BiScS2 (space group P1)
functional: r2SCAN+rVV10 and r2SCAN
remark: signs depend on the cell's orientation
piezoelectric stress coefficient (e31): 0.49 C/m²
piezoelectric stress coefficient (e32): 0.33 C/m²
piezoelectric stress coefficient (e33): 1.68 C/m²
piezoelectric stress coefficient (e34): 0.01 C/m²
piezoelectric stress coefficient (e35): -0.07 C/m²
piezoelectric stress coefficient (e36): -0.01 C/m²

Ag$_3$NSeO$_3$ (space group R3c)
functional: r2SCAN
remark: signs depend on the cell's orientation
piezoelectric stress coefficient (e15): -0.10 C/m²
piezoelectric stress coefficient (e22): 0.05 C/m²
piezoelectric stress coefficient (e31): 0.16 C/m²
piezoelectric stress coefficient (e33): 0.80 C/m²

ZnMnCr$_4$S$_8$ (space group F-43m)
functional: r2SCAN and HSE06
remark: signs depend on the cell's orientation
piezoelectric stress coefficient (e14): 0.07 C/m²

ordered AgAlSe$_{0.5}$S$_{1.5}$ (space group C2)
functional: r2SCAN
remark: signs depend on the cell's orientation
piezoelectric stress coefficient (e34): -0.21 C/m²
piezoelectric stress coefficient (e36): -0.19 C/m²

PtGaTaO$_6$ (space group P4$_2$nm)
functional: r2SCAN
remark: signs depend on the cell's orientation
piezoelectric stress coefficient (e15): 0.04 C/m²
piezoelectric stress coefficient (e31): -0.02 C/m²
piezoelectric stress coefficient (e33): -0.49 C/m²

CoZrSbO$_6$ (space group P4$_2$nm)
functional: r2SCAN+U and HSE06
remark: signs depend on the cell's orientation
piezoelectric stress coefficient (e15): -0.42 C/m²
piezoelectric stress coefficient (e31): -0.46 C/m²
piezoelectric stress coefficient (e33): 0.07 C/m²

RbB$_3$O$_5$ (rubidium triborate) (space group P2$_1$2$_1$2$_1$)
functional: r2SCAN
remark: signs depend on the cell's orientation
piezoelectric stress coefficient (e14): 0.33 C/m²
piezoelectric stress coefficient (e25): 0.05 C/m²
piezoelectric stress coefficient (e36): 0.05 C/m²

TlSbP2S6 (space group P21)
functional: r2SCAN+rVV10 and r2SCAN
remark: signs depend on the cell's orientation
piezoelectric stress coefficient (e14): 0.12 C/m²
piezoelectric stress coefficient (e16): -0.24 C/m²
piezoelectric stress coefficient (e21): -0.34 C/m²
piezoelectric stress coefficient (e22): -0.32 C/m²
piezoelectric stress coefficient (e23): -0.15 C/m²
piezoelectric stress coefficient (e25): 0.05 C/m²